Calculated properties

marshite (copper(I) iodide)
functional: full matrix elements in PBEsol, on HSE06's bands
full-matrix-element electron mobility: 520 cm²/(V s)
full-matrix-element hole mobility: 110 cm²/(V s)